When Cs2CuPu3O12 in P-1 is calculated with r2SCAN+U, the other spins edge below the valence band top is 0.27 eV and the other spins edge above the conduction band bottom is 0.00 eV.
We ran r2SCAN+rVV10 on Al2AmSe4 in Cccm and found that its other spins edge below the valence band top is 2.21 eV and its other spins edge above the conduction band bottom is 0.44 eV.
When Co5MnS8 in F-43m is calculated with r2SCAN meta-GGA, the other spins edge below the valence band top is 0.23 eV and the other spins edge above the conduction band bottom is 0.27 eV.
We ran r2SCAN+U on MnSn2F6 in C2/c and found that its other spins edge below the valence band top is 0.10 eV and its other spins edge above the conduction band bottom is 0.17 eV.
When Cs3CeY2Se6 in C2/m is calculated with r2SCAN+rVV10, the other spins edge below the valence band top is 1.44 eV and the other spins edge above the conduction band bottom is 0.05 eV.
We ran r2SCAN+U+rVV10 on β-K2SO4-type rubidium tetrachlorocobaltate and found that its other spins edge below the valence band top is 0.07 eV and its other spins edge above the conduction band bottom is 0.07 eV.
When Fr4Cu3F10 in C2/m is calculated with r2SCAN meta-GGA, the other spins edge below the valence band top is 0.76 eV and the other spins edge above the conduction band bottom is 2.90 eV.
We ran r2SCAN+U on LaCrTiO6 in P-31c and found that its other spins edge below the valence band top is 0.70 eV and its other spins edge above the conduction band bottom is 1.13 eV.
We ran r2SCAN+rVV10 on Na4La2Br9 in P-3c1 and found that its other spins edge below the valence band top is 3.55 eV and its other spins edge above the conduction band bottom is 0.04 eV.
We ran r2SCAN+rVV10 on K6EuI8 in Fm-3m and found that its other spins edge below the valence band top is 2.98 eV and its other spins edge above the conduction band bottom is 0.05 eV.
We ran r2SCAN+U on Na3Sr2UO6 in C2/m and found that its other spins edge below the valence band top is 1.41 eV and its other spins edge above the conduction band bottom is 0.23 eV.
We ran r2SCAN+rVV10 on CsBeVTe3 in P21/m and found that its other spins edge below the valence band top is 0.21 eV and its other spins edge above the conduction band bottom is 0.98 eV.